First-principles data

According to r2SCAN+rVV10, triclinic C14H16NiO2P2Se4 [P-1, No. 2] has a formation energy of -0.17 eV/atom.
At the r²SCAN level, CdIn3Sn2 [P4/mmm] shows a formation energy of 0.09 eV/atom.
According to r²SCAN, cubic ZnMn4Se8 [F-43m, No. 216] has a formation energy of -0.72 eV/atom.
At the r²SCAN level, Li2PdZn [F-43m] shows a formation energy of -0.42 eV/atom.
According to r²SCAN, tetragonal calcium thioaluminate (CaAl2S4) [I422, No. 97] has a formation energy of -1.61 eV/atom.
According to OFR2, tetragonal MgPt2Ga [P4/mmm, No. 123] has a formation energy of -0.77 eV/atom.
At the r²SCAN level, orthorhombic Ca3MgAl [Cmcm, No. 63] shows a formation energy of -0.13 eV/atom.
According to BEEF-vdW, monoclinic In2GaS4 [P21/m, No. 11] has a formation energy of -0.55 eV/atom.